La2CuAg3 in Fmmm; DFT-r2SCAN; mean La Bader volume 23.5 Å^3; mean Cu Bader volume 20.5 Å^3; mean Ag Bader volume 25.2 Å^3
CaPtZn in P6₃/mmc; DFT-r2SCAN; interband ε_2 at 0.5 eV 8.4; interband ε_2 at 0.75 eV 22; interband ε_2 at 1 eV 16; interband ε_2 at 1.25 eV 8.2; interband ε_2 at 1.5 eV 10; interband ε_2 at 2 eV 17
ordered Sr₁.₅Ca₀.₅Ni in C2/m; r2SCAN+rVV10; partial DOS of Sr 4d states at E_F per eV and Sr atom 0.46; partial DOS of Ca 3d states at E_F per eV and Ca atom 0.28; partial DOS of Ni 3d states at E_F per eV and Ni atom 0.38
Sr2HfSnO6 in P21/c; DFT-r2SCAN; conduction-band density-of-states effective mass 0.40 m0; conduction-band effective DOS at 300 K 6.5e+18 cm⁻³; E_CB2 − E_CB1 0.13 eV; valence-band hole effective mass 3.1 m0; density of states effective mass of holes 9.4 m0; 300 K effective density of valence-band states N_V 7.2e+20 cm⁻³